DFT results

Within vdW-DF-cx, MgAs2Te2Se2 [Pnma] is found to have a total magnetic moment of 0.00 μB/formula unit.